Simulation summary

## Ca2Ag2Sn in C2/c
DFT-r2SCAN results
elastic stiffness constant C11: 81.7 GPa
elastic stiffness constant C12: 36.3 GPa
elastic stiffness constant C13: 43.6 GPa
elastic stiffness constant C22: 67.8 GPa
elastic stiffness constant C23: 40.8 GPa
elastic stiffness constant C33: 72.2 GPa